Ta$_{2}$SnS$_{6}$ (P-1, #2) / rVV10 / cell volume V (18 atoms) 420.9 Å³
4H-germanium (P6$_{3}$/mmc, #194) / DFT-PBE / cell volume V 191.7 Å³ / number of atoms in the cell 8
Cu$_{2}$ZnSiSeS$_{3}$ (Cm, #8) / DFT (r2SCAN) / cell volume V (Z = 2) 298.1 Å³
MgZnTe$_{2}$ (P3m1, #156) / DFT (r2SCAN) / cell volume V (4 atoms) 124.7 Å³ / volume per atom 31.17 Å³
Mo$_{4}$GeC$_{2}$As (P-6m2, #187) / MACE-MPA-0 (machine-learned potential) / cell volume V 102.3 Å³ / number of atoms in the cell 8 / volume per atom 12.79 Å³
Hf$_{2}$NbB$_{6}$ (P6/mmm, #191) / hybrid DFT (HSE06) / cell volume V 85.78 Å³ / number of atoms in the cell 9
cesium hexafluoroaluminate (I4/m, #87) / DFT-PBEsol / cell volume V 391.1 Å³ / number of formula units Z 2
TiMoCSi (Pmm2) / DFT-PBEsol / cell volume V 104.2 Å³ / number of formula units Z 2